Simulation summary

* orthorhombic Ti6CrSb2 (space group Amm2), P = 12 GPa: PBEsol+DMFT electronic heat capacity coefficient 25.821 mJ/(mol K²)
* hexagonal Mg2Zr2GaAl (space group P-6m2): r²SCAN convex hull distance ΔE_hull 110 meV per atom, atomization energy per atom 3.85 eV atom⁻¹, total DOS at the Fermi energy 0.29 per eV per atom, bare Sommerfeld coefficient 4.14 mJ/(mol K²), density 4.66 g/cc